Calculations on PbGe4Si3 in #121 with HSE06 yield a calculated bandgap of 0.51 eV.